monoclinic Cs2NbO6Sb (No. 12)
functional: r2SCAN meta-GGA
volume of the unit cell (Z = 4): 711.6 Å³

trigonal KP2RbZn2 (No. 164)
functional: revTPSS
volume of the conventional unit cell (6 atoms): 148.5 Å³
volume per atom: 24.75 Å³

BaAl2Se4 (Cccm)
functional: PET-OMat-S (machine-learned potential)
unit cell volume: 843.5 Å³
number of formula units Z: 4

B1 CZr
functional: DFT-LDA
cell volume V: 99.42 Å³
number of atoms in the cell: 8
volume per atom: 12.43 Å³

MgCdCu4O6 (Pmm2)
functional: HSE06 hybrid DFT
cell volume V: 131.0 Å³
number of formula units Z: 1

L10 IrTi
functional: N12
cell volume: 29.17 Å³
number of formula units Z: 1

Zr2TiS3H3I3 (Cm)
functional: rVV10
unit cell volume: 466.5 Å³
number of atoms in the cell: 24

monoclinic Al3BaPt2Sr (No. 8)
functional: HSE06 hybrid DFT
volume of the unit cell (Z = 2): 324.8 Å³

tetragonal Ga2Te5 (No. 126)
functional: r²SCAN+rVV10
volume of the conventional unit cell (Z = 4): 891.0 Å³

tetragonal O6Sr2TiZr (No. 87)
functional: rigid-ion Morse (force field)
unit cell volume: 261.9 Å³
number of formula units Z: 2
volume per atom: 13.10 Å³

Fe2RuNi2Cu (C2)
functional: PET-OMat-S (machine-learned potential)
unit cell volume (12 atoms): 140.2 Å³

BaAu2O4 (I41/a)
functional: HSE06 hybrid DFT
volume of the conventional unit cell (28 atoms): 428.4 Å³

hexagonal HfMoP (No. 189)
functional: r2SCAN meta-GGA
volume of the conventional unit cell (9 atoms): 140.5 Å³

InNiSb (F-43m)
functional: DFT (PBEsol)
unit-cell volume (Z = 4): 236.7 Å³

LuO(IO3) (Pca21)
functional: r²SCAN+rVV10
cell volume (24 atoms): 321.1 Å³

Y3C (Immm)
functional: DFT (PBEsol)
cell volume V: 197.2 Å³
number of atoms in the cell: 8

tetragonal LaMg3Y2 (No. 123)
functional: r2SCAN meta-GGA
cell volume V: 173.7 Å³
number of formula units Z: 1

orthorhombic EuIn2Pt (No. 63)
functional: r2SCAN meta-GGA
cell volume: 376.2 Å³
number of formula units Z: 4

monoclinic CSi (No. 8)
functional: RPBE
volume of the conventional unit cell (Z = 6): 130.2 Å³
volume per atom: 10.85 Å³

monoclinic CdCu2S3SiTe (No. 8)
functional: HSE06 hybrid DFT
unit cell volume: 343.4 Å³
number of atoms in the cell: 16
volume per atom: 21.46 Å³

tetragonal HgMg4S5 (No. 82)
functional: r2SCAN meta-GGA
unit cell volume: 464.1 Å³
number of formula units Z: 2

orthorhombic Hg3STe2 (No. 44)
functional: r²SCAN+rVV10
volume of the conventional unit cell: 377.3 Å³
number of atoms in the cell: 12

Na4MgAu (I422)
functional: WC
conventional cell volume: 332.8 Å³
number of atoms in the cell: 12
volume per atom: 27.73 Å³

triclinic B2Li2Na2O5 (No. 1)
functional: MACE-MPA-0 (machine-learned potential)
volume of the conventional unit cell (22 atoms): 235.1 Å³

ScRhCuZn (F-43m)
functional: HSE06 hybrid DFT
cell volume (Z = 4): 240.4 Å³

trigonal Rh3Sc2Zn (No. 164)
functional: r2SCAN meta-GGA
volume of the conventional unit cell: 91.74 Å³
number of atoms in the cell: 6
volume per atom: 15.29 Å³

La3In2Ga (P-3m1)
functional: r²SCAN+SOC
unit cell volume (6 atoms): 177.5 Å³

orthorhombic LaLiSn2 (No. 63)
functional: DFT (PBE)
cell volume (16 atoms): 407.7 Å³
volume per atom: 25.48 Å³

triclinic Li2Al2Si4O11(OH)2·H2O (No. 1)
functional: r2SCAN meta-GGA
unit cell volume: 290.7 Å³
number of atoms in the cell: 26
volume per atom: 11.18 Å³

tetragonal As3SeTb4 (No. 139)
functional: r²SCAN+rVV10
volume of the conventional unit cell: 388.6 Å³
number of formula units Z: 2

rhombohedral Si2Sr (No. 166)
functional: PET-MAD-S 1.6 (machine-learned potential)
unit cell volume (hexagonal axes): 224.9 Å³
number of formula units Z: 3

tetragonal TaTi (No. 129)
functional: r²SCAN+SOC
cell volume V: 70.44 Å³
number of atoms in the cell: 4
volume per atom: 17.61 Å³